Calculated properties

Crystal, Space group, Case, Method, Remark, Result
hexagonal La2O3, P-3m1, N on O's site next to Zr on La's site, HSE06, the host may rearrange around N_O–Zr_La(+6); N_O–Zr_La(+6) may not be converged, net spin moment (charge +6) 0 μB
wurtzite GaN, P63mc, Al on Ga's site next to C on N's site, HSE06, -, net spin moment (charge +3) 0 μB; net spin moment (charge 0) 1 μB; net spin moment (charge -1) 0 μB
zinc-blende SiGe, F-43m, "(B_Si–F_i) defect complex, atomically ordered alloy", HSE06, B_Si–F_i(0) can rearrange into a lower defect; B_Si–F_i can rearrange into a lower defect, net spin moment (charge 0) 0 μB
zinc-blende CdTe, F-43m, Ag on Cd's site next to Ga on Cd's site, HSE06, -, net spin moment (charge 0) 0 μB
monoclinic HfO2, P21/c, S on O's site next to interstitial N, HSE06, S_O–N_i(+8) may not be converged; S_O–N_i can rearrange into a lower defect; a level of S_O–N_i may be missing, net spin moment (charge +8) 1 μB
α-quartz germanium(IV) oxide, P3_121, (Hf_Ge–v_Ge) defect complex, HSE06, the host may rearrange around Hf_Ge–v_Ge(+1); another spin is within 0.1 eV, net spin moment (charge +1) 3 μB
zinc-blende gallium monoarsenide, -, (Se_As–v_As) defect complex, HSE06, Se_As–v_As(-2) can rearrange into a lower defect; Se_As–v_As can rearrange into a lower defect, net spin moment (charge -2) 0 μB
diamond cubic Si, Fd-3m, Ga on Si's site next to Pt on Si's site, HSE06, another spin is within 0.1 eV, net spin moment (charge -1) 0 μB
3C-SiC, F-43m, Al on Si's site next to a vacancy of Si, HSE06, Al_Si–v_Si(0) can rearrange into a lower defect; Al_Si–v_Si can rearrange into a lower defect, net spin moment (charge 0) 1 μB